In$_{2}$AgAuCo in P3m1, trigonal; optB88-vdW (remark: another spin order may be lower); total magnetic moment: 1.00 μB per formula unit
AlAuSe$_{2}$ in P4$_{2}$/m, tetragonal; HSEsol; net moment per formula unit: 0.00 μB
OsIr$_{2}$Te$_{6}$ in Pnma, orthorhombic; r²SCAN; net moment m per formula unit: 0.00 μ_B
MnFrF$_{3}$ in P6$_{3}$/mmc, hexagonal; r²SCAN; total spin moment: 0.00 μB per formula unit
Al$_{3}$MnTiHf$_{2}$ in P6mm, hexagonal; PBEsol+SOC (remark: doubtful; another spin order may be lower); magnetic moment: 1.74 μB/formula unit
MgEuHF$_{3}$ in Cmc2$_{1}$, orthorhombic; r²SCAN; net magnetic moment: 7.00 μB/formula unit
MnVAs in Pnma, orthorhombic; r²SCAN; net moment per formula unit: 1.00 μB
PbInTlHf$_{4}$B$_{2}$N in R3m, rhombohedral; r²SCAN; net moment per formula unit: 0.00 μB
Co$_{2}$TiSc in P4/mmm, tetragonal; OFR2; net moment m per formula unit: 1.11 μ_B
BaGeRuO$_{6}$ in P312, trigonal; r²SCAN; net moment per formula unit: 0.00 μB
DyMn2Si2 in I4/mmm, No. 139; PBEsol (remark: other calculations of this phase find no net moment); magnetic moment per formula unit: 8.20 μB
YTlTe$_{4}$ in P4/nbm, tetragonal; r²SCAN; total spin moment per formula unit: 0.00 μB
BeCu$_{2}$I$_{4}$ in I$\bar{4}$2m, tetragonal; r2SCAN+rVV10; net magnetisation: 0.00 μB per formula unit
BeMgTe$_{2}$ in I$\bar{4}$2d, tetragonal; r²SCAN; total spin moment per formula unit: 0.00 μB
Pt$_{6}$Pd$_{5}$V in Cmmm, orthorhombic; r²SCAN; net magnetic moment: 0.00 μB/formula unit
LiScNiSn in F-43m; r²SCAN; total magnetic moment per formula unit: 0.00 μB
AuIn3O6 in P-1; r²SCAN; net magnetic moment: 0.00 μB/formula unit
Fe$_{4}$N in P$\bar{4}$3m, cubic; PBEsol (remark: another spin order may be lower); net moment: 7.06 μB/formula unit
Fe$_{3}$Sn in Pm$\bar{3}$m, cubic; LDA; magnetic moment per formula unit: 6.32 μB
Pu$_{2}$Te$_{5}$ in Cmcm, orthorhombic; r2SCAN+D4 (remark: the magnetic order is undecided); net moment m per formula unit: 9.92 μ_B
AlGa$_{3}$N$_{4}$ in P6$_{3}$mc, hexagonal; HSE06; net magnetisation: 0.00 μB per formula unit
IrLi$_{2}$Cl$_{6}$ in R$\bar{3}$, rhombohedral; vdW-DF (remark: doubtful: the smearing may have much effect on the result); magnetic moment: 0.48 μB per formula unit
V$_{2}$NiO$_{6}$ in P2$_{1}$/c, monoclinic; r2SCAN+U; magnetic moment: 0.00 μB/formula unit
TaNaN$_{2}$ in I$\bar{4}$2d, tetragonal; r²SCAN; magnetic moment per formula unit: 0.00 μB
VNb$_{2}$Ge$_{6}$ in C222, orthorhombic; r²SCAN; magnetic moment per formula unit: 0.00 μB
pyrochlore NaSbO$_{3}$; r²SCAN; net moment: 0.00 μB/formula unit
KH$_{11}$C$_{6}$O$_{2}$ in P$\bar{1}$, triclinic; HSE06+D3; net moment m per formula unit: 0.00 μ_B
LuMgIn2 in I4/mmm; r²SCAN; net moment: 0.00 μB/formula unit
Co$_{3}$Si$_{6}$H in R$\bar{3}$m, rhombohedral; r²SCAN; total spin moment: 0.00 μB/formula unit
GaMnSr in P4/nmm, tetragonal; PBEsol+SOC (remark: another spin order may be lower); magnetic moment per formula unit: 3.09 μB
WHf$_{3}$N$_{3}$ in P4/nmm, tetragonal; r²SCAN; total magnetic moment per formula unit: 0.00 μB
MoCe$_{2}$O$_{6}$ in I$\bar{4}$2m, tetragonal; PBEsol+SOC (remark: another spin order may be lower); magnetic moment: 1.91 μB/formula unit